Pt<sub>2</sub>MgSrSi<sub>2</sub> (#164) / DFT (PBEsol) / lowest Γ-point phonon frequency excluding acoustic modes (imaginary reported as negative): 73.47 cm^-1 / e-ph resistivity at 300 K (I ∥ ab): 11.22 μΩ-cm / e-ph resistivity at 300 K (I ∥ c): 154.7 μΩ-cm / λ: 0.458 / electron mean free path at 300 K: 8.375 nm